Simulation summary

Compound  Space group  Case  Theory  Electronic DOS in a window of about ±0.4 eV centered on the Fermi energy [states/eV per atom]
LaAuGa2Al4  P4/mmm, #123  Cd(Ga), 1 in 8  GGA-PBEsol  0.259